First-principles data

MnCo2 in No. 227 / r2SCAN+SOC / local orbital moment on Mn for spin quantisation along the a axis: 0.007 μ_B / local orbital moment on Co for spin quantisation along the a axis: 0.077 μ_B
Ni5Cu2Zn in No. 139 / r2SCAN+SOC / Cu orbital moment for magnetization along the c axis: 0.003 μ_B / local orbital moment on Cu for spin quantisation along the a axis: 0.001 μ_B
CrFe2Pt in No. 119 / r2SCAN+SOC / Cr orbital moment for magnetization along the c axis: -0.007 μ_B / Pt orbital moment for magnetization along the c axis: 0.058 μ_B / local orbital moment on Cr for spin quantisation along the a axis: 0.007 μ_B
Eu2MgH6 in No. 164 / r2SCAN+SOC / Eu orbital moment for magnetization along the c axis: -0.063 μ_B / local orbital moment on Eu for spin quantisation along the a axis: -0.064 μ_B
spinel CuFeRh4S8 in F-43m / r2SCAN+SOC / m_orb(Rh) for M ∥ [1 −1 1]: 0.003 μ_B / m_orb(Rh) for M ∥ [110]: 0.001 μ_B
Fe2CoZnN in P4/mmm / r2SCAN+SOC / Co orbital moment for magnetization along the c axis: 0.098 μ_B / N orbital moment for magnetization along the c axis: 0.002 μ_B / local orbital moment on Co for spin quantisation along the a axis: 0.035 μ_B / local orbital moment on N for spin quantisation along the a axis: 0.002 μ_B
HfVGa in No. 139 / r2SCAN+SOC / m_orb(V) for M ∥ [1 −1 0]: -0.047 μ_B / m_orb(V) for M ∥ [110]: -0.057 μ_B
Mn2CoAl in No. 99 / r2SCAN+SOC / Co orbital moment for magnetization along the c axis: 0.038 μ_B / local orbital moment on Co for spin quantisation along the a axis: 0.044 μ_B
LaNi3Pt2 in No. 191 / r2SCAN+SOC / Ni orbital moment for magnetization along the c axis: 0.050 μ_B / Pt orbital moment for magnetization along the c axis: 0.026 μ_B / local orbital moment on Pt for spin quantisation along the a axis: 0.050 μ_B
Sr6InCr(BO3)6 in No. 148 / r2SCAN+SOC / Cr orbital moment for magnetization along the c axis: -0.025 μ_B / local orbital moment on Cr for spin quantisation along the a axis: -0.025 μ_B
HfTi2Te4 in C2/m / r2SCAN+SOC / m_orb(Ti) for M ∥ b: -0.027 μ_B
Co2Rh3 in No. 12 / r2SCAN+SOC / m_orb(Co) for M ∥ b: 0.077 μ_B
Mn2Co21B6 in No. 225 / r2SCAN+SOC / local orbital moment on Mn for spin quantisation along the a axis: 0.011 μ_B
MgVRh2 in Fm-3m / r2SCAN+SOC / V orbital moment for magnetization along the c axis: -0.013 μ_B
Mn2PtZn in No. 216 / r2SCAN+SOC / local orbital moment on Pt for spin quantisation along the a axis: 0.003 μ_B
Fe5CoRh2 in I4/mmm / r2SCAN+SOC / Co orbital moment for magnetization along the c axis: 0.065 μ_B